{"compound": "ThRh2Ge2", "space_group": "I4/mmm", "method": "r2SCAN meta-GGA", "cell volume [Å³]": 181.1, "number of formula units Z": 2}
{"compound": "BaCaZnN2", "space_group": "Cmcm", "method": "MACE-MPA-0 (machine-learned potential)", "cell volume (20 atoms) [Å³]": 399.9}